At the DFT (r2SCAN) level, the crystalline NbN/Al2O3 interface, interfacial oxygen 7 nm⁻² (remark: a learned potential made the glass; this method failed its lab check) shows an effective work function of the metal on the dielectric of 5.949 eV. At the DFT (r2SCAN) level, the crystalline W3Al/HfSiO4 interface (remark: a learned potential made the glass; this method failed its lab check) shows an effective work function of the metal on the dielectric of 4.448 eV. At the DFT (r2SCAN) level, the crystalline Ti3Nb/Al2O3 interface, interfacial oxygen 4.5 nm⁻² (remark: a learned potential made the glass; this method failed its lab check) shows an effective work function of the metal on the dielectric of 4.025 eV. At the DFT (r2SCAN) level, the ScTi/Al2O3 interface (remark: a learned potential made the glass; this method failed a lab check: effective work function on HfO₂) shows an effective work function of the metal on the dielectric of 3.540 eV. According to DFT (r2SCAN), crystalline ZrC on amorphous ZrO2 with 2 O/nm² between them (remark: a learned potential made the glass; this method failed its lab check) has an effective work function of the metal on the dielectric of 3.664 eV.